Task: estimate the hybrid DFT (HSE06) result for MgAg2GeSe4 in I-42m.
Answer: volume of the unit cell (Z = 2) 417.7 Å³ and volume per atom 26.10 Å³

Task: estimate the r2SCAN+rVV10 result for Au2O3 in Fdd2.
Answer: cell volume V 518.8 Å³ and number of atoms in the cell 40

Task: estimate the PW91 result for ZrTi7N4 (zirconium titanium nitride) in Cm.
Answer: unit cell volume 311.0 Å³ and number of atoms in the cell 24

Q: What does DFT (r2SCAN) give for Hf3GeO8 in P-4m2?
A: The cell volume V is 128.9 Å³ and the number of formula units Z is 1.

Task: estimate the rev-vdW-DF2 result for MgGa3 intermetallic in Pm-3m.
Answer: unit cell volume 73.72 Å³ and number of atoms in the cell 4

Q: What does PET-MAD-S 1.6 (machine-learned potential) give for Ca3Ag3SbP2 in P-62m?
A: The unit-cell volume is 389.0 Å³, the number of atoms in the cell is 18 and the volume per atom is 21.61 Å³.

Task: estimate the optB88-vdW result for HgIn2Se4 in P-42m.
Answer: volume of the conventional unit cell (7 atoms) 210.6 Å³

Q: What does optB88-vdW give for SnSi7 (tin silicide) in P-43m?
A: The unit cell volume is 176.9 Å³ and the number of formula units Z is 1.